DFT-r2SCAN predicts that the 119Sn Mössbauer spectrum of MgCu4Sn (F-43m) has a Sn Mössbauer isomer shift with respect to CaSnO<sub>3</sub> or SnO<sub>2</sub> of 1.61 mm/s and a Mössbauer quadrupole splitting of tin of 0.00 mm/s. DFT-HSE06 gives LuAlO3 (R3m) a computed lowest direct bandgap of 6.264 eV, a reciprocal of the direction-averaged inverse hole effective mass of 0.831 m_0 and a median energy of optical excitations of 11.61 eV. PBEsol+SOC gives hexagonal Ta<sub>2</sub>Nb<sub>3</sub>C<sub>2</sub>N<sub>3</sub> (P-6m2) a DOS within ~0.2 eV of E<sub>F</sub> of 0.434 states/eV per atom. r²SCAN+rVV10 gives monoclinic Pr<sub>4</sub>CuBr<sub>5</sub> (C2/m) a volume-normalised absorption cross-section of a small spherical particle in water over 400–700 nm of 13 μm²/μm³ and a volume-normalised absorption cross-section of a small spherical particle in water over 700–1350 nm of 16 μm²/μm³. r²SCAN+rVV10 predicts that a film of fcc Cu (110) on orthorhombic CaSO<sub>4</sub> (001), coincidence cell 3 has a d<sub>min</sub> (film–substrate) of 2.06 Å and an interface dipole potential of 0.654 eV. DFT-r2SCAN gives monoclinic Na<sub>2</sub>CeS<sub>3</sub> (C2/m) (calculated at 300 K) a cutoff frequency for 50% of the phonon heat transport in 100 nm grains of 58 cm⁻¹ and a cutoff frequency for 90% of the phonon heat transport in 100 nm grains of 146 cm⁻¹. DFT-PBEsol predicts that monoclinic Na<sub>2</sub>LaBiS<sub>4</sub> (P2/m) (remark: without LO-TO splitting) has a highest phonon wavenumber at q = 0 (without LO–TO splitting) of 259 cm⁻¹. DFT-PBEsol gives VPt (P4/mmm) (+1.5% biaxial strain in the (100) plane) a frequency of the lowest Γ-point optical mode (negative values denote imaginary frequencies) of 159.9 cm⁻¹. DFT-r2SCAN gives tetragonal PtZn<sub>3</sub> (I4/mmm) a TCR at 300 K of 0.35 % per K, a ρ(77 K) of 2.0 μΩ cm, a lowest 8 nm nanowire resistivity among the three axes at 300 K of 22 μΩ cm, a current-weighted average electron MFP ⟨ℓ⟩ at 300 K of 12 nm, a Drude lifetime τ<sub>D</sub> at T = 300 K of 11 fs and an electronic thermal conductivity LσT at 300 K (Wiedemann–Franz) of 73 W m-1 K-1. DFT-r2SCAN gives hexagonal YbCu<sub>5</sub> an average Yb Bader charge of 1.43 e and an average Cu Bader charge of -0.29 e. r²SCAN0 gives rhombohedral CdZrF<sub>6</sub> (cadmium hexafluorozirconate) (R-3) a computed lowest direct bandgap of 9.933 eV. DFT-HSE06 predicts that the tetragonal ScFe<sub>4</sub>As<sub>2</sub> (100) surface (P4<sub>2</sub>/mnm) (thickness t = 3.5 Å) (remark: doubtful) has a vacuum work function of 4.35 eV.